Calculated properties

| Compound | Symmetry | System | Method | Remark | Result |
|---|---|---|---|---|---|
| ScI3 | R-3 | Mg at the Sc position | r2SCAN+rVV10 with HSE06 band edges | further charges may be stable | ZPL energy for electron capture by the 0 charge state 2.38 eV; E_rel (e⁻ capture at q = 0) 0.76 eV; average phonon energy for electron capture in charge state 0 18 meV; lower-bound Huang-Rhys factor for capture of an electron by the defect with charge 0 42.7; classical energy barrier to non-radiative electron capture by the defect in charge state 0 0.87 eV; peak emission energy Eem for electron capture at charge 0 (if radiative) 1.62 eV |
| rock-salt YSe | - | - | the RPA on formation and cohesion (on r2SCAN's orbitals) | - | RPA cohesive energy 5.32 eV per atom; E_f (RPA) -2.00 eV per atom |
| BaSr2V2O8 | R-3m | - | r²SCAN | - | elastic constant C11 125 GPa; elastic constant C12 53.3 GPa; elastic constant C13 62.8 GPa; elastic constant C33 198 GPa; elastic constant C44 39.2 GPa; elastic constant C14 -5.4 GPa |
| BaSrTe2 (110) surface | P4/mmm | 17.0-Å-thick slab | HSE06 | - | surface ionisation energy 4.81 eV |